Q: What does r2SCAN meta-GGA give for ordered Hf0.25Zr0.75Al2 (P3m1, No. 156)?
A: The field gradient Vzz (Hf) is -3.05 ×10²¹ V/m², the field gradient's asymmetry (Hf) is 0.00, the quadrupole coupling size (Hf) is 249 MHz and the highest NQR line (Hf) is 53.3 MHz.

Task: estimate the r2SCAN meta-GGA result for NaZn4Sb3 (P6_3/mmc, No. 194).
Answer: field gradient Vzz (Na) -0.12 ×10²¹ V/m², field gradient's asymmetry (Na) 0.00, quadrupole coupling size (Na) 0.297 MHz and highest NQR line (Na) 0.148 MHz

Task: estimate the r2SCAN meta-GGA result for NbCo2Rh (P4/mmm).
Answer: field gradient Vzz (Nb) 0.45 ×10²¹ V/m², field gradient's asymmetry (Nb) 0.00, quadrupole coupling size (Nb) 3.50 MHz, highest NQR line (Nb) 0.583 MHz, field gradient Vzz (Co) 4.30 ×10²¹ V/m² and field gradient's asymmetry (Co) 0.47

Task: estimate the r2SCAN meta-GGA result for Cu2O2F (I4/mmm, No. 139).
Answer: field gradient Vzz (Cu) -6.63 ×10²¹ V/m², field gradient's asymmetry (Cu) 0.05, quadrupole coupling size (Cu) 35.2 MHz, highest NQR line (Cu) 17.6 MHz, field gradient Vzz (O) -5.91 ×10²¹ V/m² and field gradient's asymmetry (O) 0.12

Task: estimate the r2SCAN meta-GGA result for Li3Nd3W2O12 (Ia-3d).
Answer: field gradient Vzz (O) -1.33 ×10²¹ V/m², field gradient's asymmetry (O) 0.51, quadrupole coupling size (O) 0.822 MHz and highest NQR line (O) 0.236 MHz

Task: estimate the r2SCAN+rVV10 result for vacancy-ordered double perovskite Cs2PdBr6 (Fm-3m).
Answer: field gradient Vzz (Cs) 0.00 ×10²¹ V/m², field gradient Vzz (Pd) 0.00 ×10²¹ V/m², field gradient Vzz (Br) 56.2 ×10²¹ V/m², field gradient's asymmetry (Br) 0.00, quadrupole coupling size (Br) 420 MHz and highest NQR line (Br) 210 MHz

Task: estimate the r2SCAN meta-GGA result for NdPtAl (Pnma, No. 62).
Answer: field gradient Vzz (Al) -1.03 ×10²¹ V/m², quadrupole coupling size (Al) 3.66 MHz and highest NQR line (Al) 1.10 MHz

Task: estimate the r2SCAN+rVV10 result for C12H11NO3 (P-1, No. 2).
Answer: field gradient Vzz (N) -7.25 ×10²¹ V/m², field gradient's asymmetry (N) 0.39, quadrupole coupling size (N) 3.58 MHz and highest NQR line (N) 3.04 MHz

Task: estimate the r2SCAN meta-GGA result for Ni2Pd4Cu3 (C2/m).
Answer: field gradient Vzz (Ni) 0.43 ×10²¹ V/m², field gradient's asymmetry (Ni) 0.13, quadrupole coupling size (Ni) 1.68 MHz and highest NQR line (Ni) 0.843 MHz

Task: estimate the r2SCAN meta-GGA result for MnRh2Se4 (Fd-3m, No. 227).
Answer: field gradient Vzz (Mn) 0.00 ×10²¹ V/m², field gradient Vzz (Rh) -3.72 ×10²¹ V/m², field gradient's asymmetry (Rh) 0.00, field gradient Vzz (Se) -1.50 ×10²¹ V/m² and field gradient's asymmetry (Se) 0.00

Task: estimate the r2SCAN meta-GGA result for La3Al4Ge2 (C2/m, No. 12).
Answer: field gradient Vzz (Ge) -2.97 ×10²¹ V/m², field gradient's asymmetry (Ge) 0.10, quadrupole coupling size (Ge) 14.1 MHz and highest NQR line (Ge) 2.35 MHz

Task: estimate the r2SCAN+rVV10 result for LaY3Te6 (P21/m).
Answer: field gradient Vzz (La) -2.47 ×10²¹ V/m², field gradient's asymmetry (La) 0.83, quadrupole coupling size (La) 12.3 MHz and highest NQR line (La) 2.44 MHz

Q: What does r2SCAN meta-GGA give for Mn2PtSb6 (P-31m, No. 162)?
A: The field gradient Vzz (Mn) is -1.02 ×10²¹ V/m², the field gradient's asymmetry (Mn) is 0.00, the quadrupole coupling size (Mn) is 8.12 MHz, the highest NQR line (Mn) is 2.44 MHz, the field gradient Vzz (Sb) is 18.3 ×10²¹ V/m² and the field gradient's asymmetry (Sb) is 0.79.

Q: What does r2SCAN meta-GGA give for MgPdSn (Pnma, No. 62)?
A: The field gradient Vzz (Mg) is -1.54 ×10²¹ V/m², the field gradient's asymmetry (Mg) is 0.50, the quadrupole coupling size (Mg) is 7.43 MHz, the highest NQR line (Mg) is 2.13 MHz, the field gradient Vzz (Pd) is 2.26 ×10²¹ V/m² and the field gradient's asymmetry (Pd) is 0.52.

Q: What does r2SCAN+rVV10 give for GdBi3O4Br4 (P4mm, No. 99)?
A: The field gradient Vzz (Gd) is 13.9 ×10²¹ V/m², the field gradient's asymmetry (Gd) is 0.00, the quadrupole coupling size (Gd) is 427 MHz and the highest NQR line (Gd) is 214 MHz.

Task: estimate the r2SCAN meta-GGA result for RhPt3 (P4/mmm, No. 123).
Answer: field gradient Vzz (Rh) -1.47 ×10²¹ V/m² and field gradient's asymmetry (Rh) 0.00

Q: What does r2SCAN+rVV10 give for ordered Ta0.5Nb0.5S2 (Pm, No. 6)?
A: The field gradient Vzz (Ta) is -18.1 ×10²¹ V/m², the field gradient's asymmetry (Ta) is 0.03, the quadrupole coupling size (Ta) is 1387 MHz, the highest NQR line (Ta) is 297 MHz, the field gradient Vzz (Nb) is -7.46 ×10²¹ V/m² and the field gradient's asymmetry (Nb) is 0.17.

Q: What does r2SCAN meta-GGA give for Ca2MnIr2 (Immm, No. 71)?
A: The field gradient Vzz (Ca) is -3.42 ×10²¹ V/m², the field gradient's asymmetry (Ca) is 0.73, the quadrupole coupling size (Ca) is 3.38 MHz, the highest NQR line (Ca) is 0.682 MHz, the field gradient Vzz (Mn) is 9.46 ×10²¹ V/m² and the field gradient's asymmetry (Mn) is 0.63.

Q: What does r2SCAN meta-GGA give for YRh2In5 (Immm, No. 71)?
A: The field gradient Vzz (Y) is 11.6 ×10²¹ V/m², the field gradient's asymmetry (Y) is 0.41, the field gradient Vzz (Rh) is 4.54 ×10²¹ V/m² and the field gradient's asymmetry (Rh) is 0.20.

Q: What does r2SCAN meta-GGA give for InSn2S4 (Cmmm)?
A: The field gradient Vzz (In) is 4.16 ×10²¹ V/m², the field gradient's asymmetry (In) is 0.55, the quadrupole coupling size (In) is 77.6 MHz, the highest NQR line (In) is 12.6 MHz, the field gradient Vzz (Sn) is -4.87 ×10²¹ V/m² and the field gradient's asymmetry (Sn) is 0.07.

Task: estimate the r2SCAN meta-GGA result for MgAg4Ga4 (C2/m).
Answer: field gradient Vzz (Mg) 0.85 ×10²¹ V/m², field gradient's asymmetry (Mg) 0.05, quadrupole coupling size (Mg) 4.09 MHz and highest NQR line (Mg) 1.23 MHz

Q: What does r2SCAN meta-GGA give for BaPd4Au8 (I4/mmm)?
A: The field gradient Vzz (Ba) is 1.57 ×10²¹ V/m², the field gradient's asymmetry (Ba) is 0.00, the quadrupole coupling size (Ba) is 8.93 MHz, the highest NQR line (Ba) is 4.47 MHz, the field gradient Vzz (Pd) is -5.46 ×10²¹ V/m² and the field gradient's asymmetry (Pd) is 0.71.

Q: What does r2SCAN meta-GGA give for Sr2LaGa4 (Immm)?
A: The field gradient Vzz (Sr) is 0.53 ×10²¹ V/m², the field gradient's asymmetry (Sr) is 0.85, the quadrupole coupling size (Sr) is 3.92 MHz, the highest NQR line (Sr) is 0.614 MHz, the field gradient Vzz (La) is -2.34 ×10²¹ V/m² and the field gradient's asymmetry (La) is 0.11.

Q: What does r2SCAN+rVV10 give for NaPbSI (R3m, No. 160)?
A: The field gradient Vzz (Na) is 0.008 ×10²¹ V/m², the field gradient's asymmetry (Na) is 0.00, the quadrupole coupling size (Na) is 0.021 MHz, the highest NQR line (Na) is 0.010 MHz, the field gradient Vzz (Pb) is 1.98 ×10²¹ V/m² and the field gradient's asymmetry (Pb) is 0.00.